DFT results

molybdenite (MoS2) (P63/mmc, hexagonal) by r2SCAN+rVV10 => compliances at 0 K (S11 + S12) 3.50 1/TPa, compliances at 0 K (S13) -0.74 1/TPa, compliances at 0 K (S33) 21.7 1/TPa
tetragonal SrRu2P2 (strontium ruthenium phosphide) (I4/mmm, tetragonal) by r2SCAN meta-GGA => compliances at 0 K (S11 + S12) 3.67 1/TPa, compliances at 0 K (S13) -2.14 1/TPa, compliances at 0 K (S33) 13.4 1/TPa